First-principles data

Ruddlesden-Popper ZrBa<sub>2</sub>O<sub>4</sub> (I4/mmm, No. 139) was studied in r2SCAN, where its large-polaron binding energy for holes equals 269 meV and its Fröhlich polaron binding energy E<sub>p</sub> (electron) equals 167 meV.